DFT results

r2SCAN+rVV10 run on CdS(100) (F4̄3m)/InGaP₂(001) (P4̄m2) [zincblende (100)], coincidence cell 4 finished: shortest interatomic distance across the interface = 2.49 Å
MACE-MPA-0 (machine-learned potential) run on Ni₂SnSb (P6̄m2, no. 187) finished: cell volume per atom = 18 Å³ per atom
r2SCAN+U shifted to the HSE06 gap run on Ti6VO12 (P-1) finished: theoretical energy difference ΔE (absorption onset minus band gap) = 0.07 eV, photon energy hν at the 10 per micron onset of direct absorption = 1.44 eV, optical absorption coefficient for vertical transitions at a wavelength of 589 nm = 12 per μm, ideal solar cell efficiency for a 0.5 μm thick absorber with direct absorption only = 30.4 %
r2SCAN+rVV10 run on K2PtCl6-type Tl₂ZrCl₆ finished: 6s orbital population per Tl atom (occupied states) = 2.0, occupied Tl 6s band centre relative to the VBM = -2.55 eV, 6p orbital population per Tl atom (occupied states) = 0.6, 4d orbital population per Zr atom (occupied states) = 2.4, 3p orbital population per Cl atom (occupied states) = 5.4, occupied Cl 3p band centre relative to the VBM = -1.36 eV
r2SCAN+U run on Sr₂Mn₂O₅ (P4/mmm, no. 123) finished: nearest-neighbour Mn–O distance = 1.82 Å, nearest-neighbour Sr–O distance = 2.70 Å
r²SCAN run on Na₅HF₄ (R3̄m, no. 166) finished: theoretical smallest direct band-gap energy Eg,dir = 5.97 eV
GGA-PBEsol run on Ti₄Ru (I4/m, no. 87) finished: lowest Γ-point phonon frequency excluding acoustic modes (imaginary reported as negative) = 127.7 1/cm
r2SCAN+rVV10 run on amorphous Si₀.₇₈B₀.₁₃Al₀.₀₉O₀.₄₀₅N₀.₉₉ (remark: a learned potential made the glass) finished: high-frequency dielectric constant ε∞ = 3.50, static dielectric constant = 7.21